First-principles data

According to r2SCAN meta-GGA, Ta3TiCa4N8 (space group R-3m) has a volume of the conventional unit cell (hexagonal axes, Z = 3) of 571.7 Å³. According to MACE-MPA-0 (machine-learned potential), Ag3Ni4Co (space group P4mm) has a conventional cell volume of 109.2 Å³ and a number of formula units Z of 1. At the r2SCAN meta-GGA level, RuPrSi (space group P4/nmm) shows a unit cell volume (Z = 2) of 125.9 Å³ and a volume per atom of 20.98 Å³. According to DFT (PBEsol), Nb2Ni3Co (space group R-3m) has a volume of the conventional unit cell (hexagonal axes) of 224.2 Å³, a number of atoms in the cell of 18 and a volume per atom of 12.46 Å³. According to r2SCAN meta-GGA, BiGa3Pd4La2 (space group P-4m2) has a volume of the unit cell (10 atoms) of 209.3 Å³. According to DFT (PBEsol), chromium diarsenide (space group Cmc21) has a conventional cell volume of 179.5 Å³ and a number of formula units Z of 4. At the MACE-MPA-0 (machine-learned potential) level, AlIn2N3 (space group C2/c) shows a volume of the unit cell of 277.3 Å³, a number of atoms in the cell of 24 and a volume per atom of 11.55 Å³. At the DFT (PBE) level, Ru2Sm5 (space group C2/c) shows a conventional cell volume of 770.8 Å³ and a number of formula units Z of 4. At the DFT (PBEsol) level, SnAg2SrS2Se2 (space group C2) shows a volume of the unit cell (Z = 2) of 391.6 Å³ and a volume per atom of 24.47 Å³. At the r2SCAN+rVV10 level, β-silylpotassium shows a conventional cell volume (Z = 4) of 308.6 Å³. According to PET-OMat-S (machine-learned potential), ZnIrHfCa (space group F-43m) has a conventional cell volume (16 atoms) of 305.4 Å³. At the r2SCAN meta-GGA level, MnHgTe2 (space group P3m1) (remark: not the ground state) shows a volume of the unit cell (Z = 1) of 135.1 Å³. According to AM05, A15 SnV3 has a unit cell volume of 117.4 Å³ and a number of atoms in the cell of 8. At the MS-B86bl level, ZnYMgGe2 (space group P3m1) shows a unit cell volume of 108.4 Å³ and a number of formula units Z of 1. According to rev-vdW-DF2, Al5InP6 (space group P3m1) has a unit cell volume (Z = 1) of 260.3 Å³. According to MACE-MPA-0 (machine-learned potential), Si3Ge5 (space group P-43m) has a cell volume V of 176.4 Å³, a number of formula units Z of 1 and a volume per atom of 22.05 Å³.